Computed values

Y-Ni-Au compound Y$_3$Ni$_2$Au$_3$ (P-62m) by r2SCAN -> mass density 10.16 g/cm^3, mean distance to the closest neighbouring atom 2.759 angstrom, length of lattice vector a 7.053 angstrom, unit cell dimension c 3.699 angstrom, average Au-site bond length (10 nearest neighbors) 2.996 angstrom
Al7PAs4Sb2 (R3m) by PET-MAD-S 1.6 (machine-learned potential) -> C$_{44}$ 33.21 GPa, VRH Poisson's ratio 0.259, theoretical Vickers hardness (H$_v$, empirical model) 5.513 GPa, longitudinal wave speed c$_L$ in a polycrystal 5.492 km/s, v$_t$ (polycrystal) 3.133 km/s, Debye temperature from elastic wave velocities 357.8 K
K2LiTiBr6 (P21/c) by r²SCAN+U+rVV10 -> average volume per atom 28.1 Å³/atom
Cs$_2$Tl$_2$Te$_2$Se (C2/m) by HSE06 -> calculated band gap 0.00 eV
zinc-blende CdTe (F-43m), Cd on Te's site, in the growth that favours it most by r²SCAN+rVV10 with HSE06 band edges (remark: further charges may be stable) -> formation energy in the +2 charge state with the Fermi level at the valence band maximum 0.39 eV, formation energy in the +1 charge state with the Fermi level at the valence band maximum 1.27 eV, formation energy in the 0 charge state with the Fermi level at the valence band maximum 2.12 eV, formation energy in the -1 charge state with the Fermi level at the valence band maximum 3.74 eV, formation energy in the -2 charge state with the Fermi level at the valence band maximum 5.60 eV
Sc$_5$Ni$_2$As (scandium nickel arsenide) (I4/mcm) by r2SCAN -> interband imaginary permittivity ε″ at 0.5 eV 69, interband imaginary permittivity ε″ at 0.75 eV 55, interband imaginary permittivity ε″ at 1 eV 37, interband imaginary permittivity ε″ at 1.25 eV 30, interband imaginary permittivity ε″ at 1.5 eV 23, interband imaginary permittivity ε″ at 2 eV 14
BaCdAs$_2$O$_7$ (P-1) by r2SCAN -> highest polar LO phonon frequency 929 1/cm
ScPS4 (P21/c) by r²SCAN+rVV10 -> bulk modulus B 17 GPa